Calculated properties

Compound  Symmetry  Method  Result
BaZr2F10  C2/m  PBE0  unit cell volume (Z = 2) 451.9 Å³
SbB3N4  P-43m  DFT (PBEsol)  unit cell volume 66.73 Å³; number of atoms in the cell 8
Ga4GeSb2Te  Cm  SevenNet-0+D3(BJ) (machine-learned potential)  unit cell volume 1333 Å³; number of formula units Z 6
Ta4C5  I4/m  PET-OMat-S (machine-learned potential)  unit cell volume (18 atoms) 218.2 Å³
cubic BaF2  Fm-3m  r2SCAN+D3(BJ)  unit cell volume (12 atoms) 235.5 Å³; volume per atom 19.63 Å³
V4Re3Os  Im-3m  DFT (PBEsol)  unit cell volume 216.2 Å³; number of atoms in the cell 16
ZrSSe  P3m1  HSE06+D3(BJ)  unit cell volume (3 atoms) 67.72 Å³
KTi5Se8  C2/m  DFT (r2SCAN)  unit cell volume 614.3 Å³; number of formula units Z 2; volume per atom 21.94 Å³
Sc2Au3Ag  P4mm  DFT (r2SCAN)  unit cell volume 110.2 Å³; number of formula units Z 1; volume per atom 18.37 Å³
AgAu18Al17S36  P-3m1  B3LYP  unit cell volume (72 atoms) 1480 Å³
CaAg4P2  P42/mnm  DFT (r2SCAN)  unit cell volume (Z = 2) 261.3 Å³
antifluorite Mg2Pb  -  OFR2  unit cell volume (12 atoms) 310.9 Å³
BaIn2Te4  Cccm  r2SCANh  unit cell volume (28 atoms) 1087 Å³
Rb2MgCrH6  P-3m1  DFT (LDA)  unit cell volume (10 atoms) 146.7 Å³; volume per atom 14.67 Å³
PrNi3Ga9  R32  DFT (PBE)  unit cell volume (hexagonal axes, 78 atoms) 1304 Å³
Li8TiAl7Si8  F-43m  DFT (r2SCAN)  unit cell volume 1674 Å³; number of atoms in the cell 96
Mg5Ag3  Cmmm  DFT (r2SCAN)  unit cell volume (Z = 2) 301.5 Å³; volume per atom 18.84 Å³
TiMoN2  P-6m2  DFT (LDA)  unit cell volume 37.99 Å³; number of atoms in the cell 4
TaNbN  P31m  DFT (r2SCAN)  unit cell volume 120.6 Å³; number of formula units Z 3; volume per atom 13.39 Å³
TiRuTe  F-43m  DFT (PBEsol)  unit cell volume 222.8 Å³; number of atoms in the cell 12
K2RuCl3Br3  R3m  DFT (PBE)  unit cell volume (hexagonal axes, 27 atoms) 807.7 Å³
alpha-cristobalite SiO2  P43212  DFT (PBEsol)  unit cell volume 179.1 Å³; number of atoms in the cell 12
Y2BiNiO6  P1  r2SCAN+U+rVV10  unit cell volume (20 atoms) 252.6 Å³; volume per atom 12.63 Å³
Zr2MnTi3Nb3Au3  Cmm2  PET-OMat-S (machine-learned potential)  unit cell volume 428.8 Å³; number of formula units Z 2; volume per atom 17.87 Å³
BaCrS2  P4/nmm  PET-OMat-S (machine-learned potential)  unit cell volume 197.1 Å³; number of atoms in the cell 8; volume per atom 24.63 Å³
Cd2MnO3  P-3m1  DFT (PBEsol)  unit cell volume (6 atoms) 73.16 Å³; volume per atom 12.19 Å³
scacchite (MnCl2)  R-3m  DFT (r2SCAN)  unit cell volume (hexagonal axes, 9 atoms) 213.8 Å³
InGa2NAs2  Imm2  DFT (r2SCAN)  unit cell volume 240.5 Å³; number of atoms in the cell 12
TlInS  Cmcm  HISS  unit cell volume (Z = 4) 341.0 Å³
PbHgSSe  R3m  DFT (PBEsol)  unit cell volume (hexagonal axes, 12 atoms) 289.6 Å³
ordered NbS0.5Se1.5  P3m1  optB88-vdW  unit cell volume (6 atoms) 132.0 Å³
Ni2AuSn  Cmcm  DFT (PBEsol)  unit cell volume (Z = 4) 228.0 Å³